Computed values

Ba₈Ga₂Sn (No. 12) / DFT-r2SCAN / magnetic moment at the Ga site: -0.11 μB / magnetic moment at the Sn site: -0.09 μB
pseudocubic P₄Si₃ (No. 215), holes / r2SCAN+SOC (remark: The undoped crystal's own electrons and holes change the coefficient by 10 μV/K or more up to 10¹⁸ per cm³ at 600 K and up to 10¹⁹ at 900 K, and the second set's often at heavier doping and lower temperature too. Those values hang on the gap, and on giving electrons and holes the same relaxation time. r2SCAN usually makes a gap too narrow. HSE06 gives these bands a gap of 1.02 eV) / Seebeck coefficient (1e+18 cm⁻³ doping, 600 K): 582 μV/K / Seebeck coefficient (1e+19 cm⁻³ doping, 600 K): 527 μV/K / Seebeck coefficient (1e+20 cm⁻³ doping, 600 K): 334 μV/K / Seebeck coefficient (1e+21 cm⁻³ doping, 600 K): 155 μV/K
Bi₂CeK₃Se₆ (No. 12) / r2SCAN+rVV10 / me*[100]: 0.79 m_e / effective electron mass in the b direction: 0.79 m_e / electron effective mass perpendicular to the ab plane: 41 m_e
Ag₂MgS₄Si (No. 121) / DFT-r2SCAN (remark: signs depend on the cell's orientation) / SHG coefficient d14: -2.60 pm/V
CuYZn₄ (No. 187), (0001) facet / DFT-PBEsol / surface energy per unit area: 1.53 J m⁻²
B₂Ru₅ScY₂ (No. 127) / DFT-r2SCAN / Fermi-level density of states: 0.82 per eV per atom
Al₆Ca₃LiO₁₂ (No. 160) / DFT-r2SCAN (remark: the magnetic order is undecided) / max. atomic moment: 0.02 μB / saturation magnetization: 0.03 T
A-site-ordered perovskite CaCu₃Fe₄O₁₂ (No. 204) / r2SCAN+U / saturation magnetization: 0.53 T / Fermi-level spin polarization: 100 %
Sc3IrO (Pm-3m) / DFT-r2SCAN / ε2 at 0.5 eV excluding the intraband (Drude) term: 53 / ε2 at 0.75 eV excluding the intraband (Drude) term: 27 / ε2 at 1 eV excluding the intraband (Drude) term: 19 / ε2 at 1.25 eV excluding the intraband (Drude) term: 20 / ε2 at 1.5 eV excluding the intraband (Drude) term: 9.7 / ε2 at 2 eV excluding the intraband (Drude) term: 13
CV₄ (No. 141) / DFT-r2SCAN / volume-normalised absorption cross-section of a small spherical particle in water over 400–700 nm: 9.6 μm²/μm³ / volume-normalised absorption cross-section of a small spherical particle in water over 700–1350 nm: 3.4 μm²/μm³
Br₂Sr (No. 136) / DFT-r2SCAN / net spin moment: 0.00 Bohr magnetons per atom
O₂Sn₃Sr₉ (No. 164) / DFT-r2SCAN / electron count per formula unit in the interstitial region: 0.90
Na2VAs2 (Ibam) / DFT-r2SCAN / energy above the hull (EAH): 0.0 meV atom⁻¹ / atomization energy per atom: 3.12 eV atom⁻¹ / ρ: 3.41 g cm⁻³
Ge₈MnY₄ (No. 25) / DFT-r2SCAN / atomic volume: 20.8 A^3/atom
InMn₂O₆Ta (No. 146) / r2SCAN+U / bulk modulus divided by modulus of rigidity: 2.46 / longitudinal sound velocity: 6.23 km/s / transverse acoustic velocity: 3.20 km/s / Debye velocity: 3.58 km/s / characteristic Debye temperature Θ: 466 K / minimum lattice thermal conductivity: 1.3 W/(m K)
KO₃Sb (No. 227), calculated at 300 K / DFT-r2SCAN / third-order anharmonic force in classically sampled thermal configurations as a percent of the harmonic force: 15 / percentage share of four-phonon interactions in the scattering of heat-conducting phonons: 16 / wave-like tunneling share of κL in percent: 13
SSeW (No. 187), vanadium at the W position, Wyckoff site 1a, (x, y, z) = (0, 0, 0), atomic chemical potentials minimizing the defect formation energy / r2SCAN+rVV10 with HSE06 band edges (remark: further charges may be stable) / defect formation energy at mid-gap: -0.06 eV
Au₂BiNa₄P (No. 38) / DFT-r2SCAN / energy above the hull (EAH): 18 meV atom⁻¹ / atomization energy per atom: 2.60 eV atom⁻¹ / ρ: 6.24 g cm⁻³ / SOC-corrected formation energy: -0.485 eV atom⁻¹
Li₃Sc₅Si₁₆W₁₂ (No. 1) / DFT-PBEsol / atomic volume: 15.1 A^3/atom
MnO(100) grown on TiO₂(110) [P4₂/mnm] / r2SCAN+rVV10 with HSE06 band edges / valence band offset Ev(MnO) − Ev(TiO₂): 1.43 eV / conduction band offset Ec(MnO) − Ec(TiO₂): 1.06 eV
C₁₅H₁₃NO (No. 9) / r2SCAN+rVV10 / energy separation between the two highest valence bands: 0.00 eV
Y2Pt3Si (P-1) / DFT-r2SCAN / atomic volume: 19.3 A^3/atom
K₂LaPaTe₄ (No. 10) / r2SCAN+rVV10 / mean Bader atomic volume of potassium: 22.3 Å3 / mean Bader atomic volume of lanthanum: 23.9 Å3 / mean Bader atomic volume of protactinium: 25.1 Å3 / mean Bader atomic volume of tellurium: 50.8 Å3
Bi3Ru3O11 (Pn-3) / DFT-r2SCAN / calculated energy band gap: 0.00 eV
amorphous Si90Mg10 oxynitride with 16% N / r2SCAN+rVV10 (remark: a learned potential made the glass) / mass density: 2.56 g cm⁻³
GaNi₄Sc₅ (No. 123) / DFT-r2SCAN / volume-normalised absorption cross-section of a small spherical particle in water over 400–700 nm: 17 μm²/μm³ / volume-normalised absorption cross-section of a small spherical particle in water over 700–1350 nm: 9.8 μm²/μm³
Ga₃Ru (No. 136), neutral Ru monovacancy (VRu), μ_Ru at the Ru-rich limit / DFT-r2SCAN / variation of the total magnetic moment: 0.0 μB
Co₃MnZn (No. 63) / DFT-r2SCAN / mean Bader atomic volume of manganese: 11.0 Å3 / mean Bader atomic volume of cobalt: 11.9 Å3 / mean Bader atomic volume of zinc: 11.5 Å3
Cu2GeTe0.733S2.267 (Imm2), random alloy / r2SCAN+rVV10 / atomic volume: 19.9 A^3/atom
O₃Sn₂ (No. 148), Sn monovacancy (VSn), growth environment most conducive to this defect, lattice site 6c (0, 0, 0.11) / r2SCAN+rVV10 with HSE06 band edges (remark: further charges may be stable) / formation energy at the VBM for charge state -2: 5.44 eV
Ag₂BaGaSn (No. 129), (100) facet, slab thickness = 7.1 Å / DFT-HSE06 (remark: doubtful: it includes the strain energy of another functional's geometry) / surface energy per unit area: 0.68 J m⁻²
CrPRh₅ (No. 123) / DFT-r2SCAN / net spin moment: 0.00 Bohr magnetons per atom